Task: estimate the r²SCAN+rVV10 result for C12H10O4S2 (space group P-1).
Answer: electron effective mass 3.60 mₑ

Q: What does r2SCAN give for ZnCuAgF6 (space group P-31c, no. 163)?
A: The electron effective mass is 13.00 mₑ.

Q: What does r²SCAN+rVV10 give for PbFr2I2Cl2 (space group I4/mmm, no. 139)?
A: The electron effective mass is 0.41 mₑ.

Q: What does r2SCAN give for NbPuRbO6 (space group C2, no. 5)?
A: The electron effective mass is 41.00 mₑ.

Task: estimate the r2SCAN result for ZrBaS3 (space group R-3c, no. 167).
Answer: electron effective mass 0.35 mₑ

Q: What does r2SCAN give for Cr4MnCdSe8 (space group F-43m, no. 216)?
A: The electron effective mass is 0.62 mₑ.

Q: What does r2SCAN give for β1-ThK2F6?
A: The electron effective mass is 6.60 mₑ.

Q: What does r2SCAN give for CuBS2 (space group P2_1, no. 4) (under uniaxial strain of +0.75% in the [001] direction)?
A: The electron effective mass is 0.89 mₑ.

Task: estimate the r2SCAN result for Au2CdO4 (space group I4_1/a, no. 88).
Answer: electron effective mass 3.10 mₑ

Q: What does r2SCAN give for Ca2Al2Sn2O9 (space group Pbcn)?
A: The electron effective mass is 0.41 mₑ.

Q: What does PBEsol give for Zn3MgSe2Te2 (space group P3m1, no. 156)?
A: The electron effective mass is 0.10 mₑ.

Task: estimate the r²SCAN+rVV10 result for CuSe2Br6 (space group P-1, no. 2).
Answer: electron effective mass 2.80 mₑ

Q: What does r²SCAN+U give for Ni7Te6O18Cl2 (space group R-3, no. 148)?
A: The electron effective mass is 6.20 mₑ.

Task: estimate the BEEF-vdW result for Na2Sn2O5 (space group C2/m).
Answer: electron effective mass 0.31 mₑ

Task: estimate the r2SCAN result for BiCsH (space group C2/m, no. 12) (remark: doubtful: the gap is so narrow that the bands may be inverted).
Answer: electron effective mass 0.41 mₑ

Task: estimate the r²SCAN+U result for MnCdO3 (space group R-3, no. 148).
Answer: electron effective mass 2.00 mₑ